Ba₂Cu₂La₂O₁₁Ti₂ [P4/mmm, tetragonal]; r2SCAN+U; formation energy relative to the convex hull: 0.0 meV per atom; crystallographic density D_x: 6.42 g/cm^3
Bi3AlSe6 [Cmc21]; r2SCAN+rVV10; formation energy relative to the convex hull: 59 meV per atom; E_coh: 3.28 eV/atom; crystallographic density D_x: 6.76 g/cm^3; formation energy per atom including spin-orbit coupling: -0.433 eV/atom
C17H11MnN5S2 [C2/c]; r2SCAN+rVV10; formation energy relative to the convex hull: 212 meV per atom; E_coh: 5.30 eV/atom; crystallographic density D_x: 1.61 g/cm^3
Ag₂FeGeSe₄ [Pmn2₁, orthorhombic]; r²SCAN; formation energy relative to the convex hull: 19 meV per atom; E_coh: 3.32 eV/atom; crystallographic density D_x: 5.53 g/cm^3
CuH₂PSe₄ [P1, triclinic]; r²SCAN; formation energy relative to the convex hull: 24 meV per atom; E_coh: 2.83 eV/atom; crystallographic density D_x: 4.07 g/cm^3
O₁₂Sc₆Te [R3̄, rhombohedral]; r²SCAN; formation energy relative to the convex hull: 0.0 meV per atom; E_coh: 6.52 eV/atom; crystallographic density D_x: 4.53 g/cm^3; formation energy per atom including spin-orbit coupling: -3.327 eV/atom
CsZnScF6 [Imma]; r²SCAN; formation energy relative to the convex hull: 0.0 meV per atom; E_coh: 4.75 eV/atom; crystallographic density D_x: 3.94 g/cm^3
Cu₆InNaO₈ [Pm3̄, cubic]; r²SCAN; formation energy relative to the convex hull: 58 meV per atom; E_coh: 4.09 eV/atom; crystallographic density D_x: 6.46 g/cm^3